DFT results

Crystal, Symmetry, Theory, Remark, Result
TaNbAs₂Sb₂, "Cm, no. 8", DFT-PBEsol, -, cell volume V (24 atoms) 478.1 Å³
Zn2PBr, P3m1, PET-MAD-S 1.6+D3(BJ) (machine-learned potential), -, cell volume (4 atoms) 92.44 Å³
K₂Mg(H₂P₂O₇)₂·2H₂O, "P1̄, no. 2", DFT (r2SCAN), -, unit cell volume (31 atoms) 357.1 Å³; volume per atom 11.52 Å³
K₂Rb₃AuO₂Te, "Pmm2, no. 25", MACE-MPA-0 (machine-learned potential), -, cell volume V 296.2 Å³; number of atoms in the cell 9; volume per atom 32.92 Å³
BaAuZnIn intermetallic, "R3m, no. 160", PET-OMAD-S (machine-learned potential), -, cell volume V (hexagonal axes) 323.4 Å³; number of formula units Z 3
Nb₂MoWSe₈ (niobium molybdenum tungsten selenide), "Pm, no. 6", GFN1-xTB (tight binding), doubtful: it relaxed to a cell whose proportions differ from the given one's by over 8%, unit cell volume 220.1 Å³; number of formula units Z 1
Ta₂WRu intermetallic, "P4/mmm, no. 123", DFT (r2SCAN), -, conventional cell volume 65.05 Å³; number of formula units Z 1
TiCoPtRu intermetallic, "Pmmm, no. 47", DFT (r2SCAN), -, cell volume V (4 atoms) 53.64 Å³